With r2SCAN, we obtain for NbO2F (niobium dioxide fluoride) in #156 a unit cell volume (12 atoms) of 196.6 Å³.